First-principles data

Q: What does r2SCAN+U+rVV10 give for PdV2O6 (P-1)?
A: The volume of the unit cell is 249.3 Å³ and the number of formula units Z is 2.

Q: What does r2SCAN+rVV10 give for the lithium magnesium aluminum telluride LiMg2AlTe4 (Pmn2_1)?
A: The volume of the unit cell (16 atoms) is 506.2 Å³.

Q: What does HSE06 give for intermetallic Y2AgSn (Amm2)?
A: The volume of the unit cell (8 atoms) is 214.0 Å³.

Task: estimate the PBE+U result for LaCr3B4O12 (R32).
Answer: volume of the unit cell (hexagonal axes, Z = 3) 624.6 Å³

Q: What does r2SCAN give for NbV2Si6 (C222)?
A: The volume of the unit cell (18 atoms) is 238.5 Å³.

Task: estimate the PBEsol result for ordered Al0.25Ga0.75P (P-43m).
Answer: volume of the unit cell (8 atoms) 161.5 Å³

Task: estimate the r2SCAN result for intermetallic TaNi4Zn (F-43m).
Answer: volume of the unit cell 287.9 Å³ and number of formula units Z 4

Q: What does r2SCAN+U give for T′-phase CuLa2O4?
A: The volume of the unit cell is 201.7 Å³, the number of formula units Z is 2 and the volume per atom is 14.41 Å³.

Q: What does r2SCAN+D3(BJ) give for the scandium tungsten sulfide Sc4W3S (Cmmm)?
A: The volume of the unit cell is 300.0 Å³ and the number of formula units Z is 2.

Q: What does r2SCAN give for Cd3MgSe2Te2 (Cmm2)?
A: The volume of the unit cell is 502.4 Å³ and the number of formula units Z is 2.

Q: What does HSE06 give for MoRb2Cl4Br2 (I4/mmm)?
A: The volume of the unit cell is 570.7 Å³, the number of atoms in the cell is 18 and the volume per atom is 31.71 Å³.

Q: What does r2SCAN+rVV10 give for the scandium titanium antimonide ScTiSb (Cmcm)?
A: The volume of the unit cell is 521.3 Å³ and the number of formula units Z is 8.